r2SCAN+rVV10 gives tetragonal lanthanum dicarbide a unit cell volume of 101.7 Å³ and a number of formula units Z of 2.
r2SCAN gives cubic CaMgLa2 (No. 225) a unit cell volume (16 atoms) of 560.7 Å³.
PET-OMat-S (machine-learned potential) gives face-centered cubic gold a unit cell volume (4 atoms) of 71.76 Å³.
r2SCAN gives τ-boride Co21Al2B6 a volume of the conventional unit cell (116 atoms) of 1121 Å³ and a volume per atom of 9.660 Å³.
r2SCAN predicts that Ba3Sc2O5S (P4/mmm) has a conventional cell volume (11 atoms) of 196.5 Å³ and a volume per atom of 17.86 Å³.
PBEsol gives orthorhombic CuGaSTe (No. 24) a unit cell volume (16 atoms) of 356.3 Å³.
MACE-MPA-0+D3(BJ) (machine-learned potential) predicts that orthorhombic CdHg3I8 (No. 25) has a unit cell volume of 484.0 Å³ and a number of formula units Z of 1.
BEEF-vdW predicts that CaRu2P2 (I4/mmm) has a unit-cell volume (10 atoms) of 163.9 Å³ and a volume per atom of 16.39 Å³.
r2SCAN gives cubic CrAl2H6 (No. 225) a unit cell volume (36 atoms) of 232.6 Å³.
r2SCAN predicts that cubic ZrPt (No. 221) has a cell volume V of 37.36 Å³ and a number of atoms in the cell of 2.
r2SCAN+D4 predicts that monoclinic Rb4HClBr2 (No. 10) has a unit cell volume (Z = 1) of 293.1 Å³.
r2SCAN predicts that tetragonal YFe2B2 (No. 139) has a unit cell volume of 119.2 Å³ and a number of atoms in the cell of 10.
r2SCAN+rVV10 gives monoclinic AsSe6IF6 (No. 13) a unit-cell volume (28 atoms) of 615.4 Å³.
PBEsol gives tetragonal TiHfCN (No. 123) a unit-cell volume of 42.99 Å³ and a number of atoms in the cell of 4.
PBE predicts that orthorhombic Nb2CN (No. 44) has a cell volume V (Z = 2) of 89.40 Å³ and a volume per atom of 11.17 Å³.
PBEsol predicts that tetragonal GeBiSbSe4 (No. 119) has a cell volume V of 363.6 Å³ and a number of formula units Z of 2.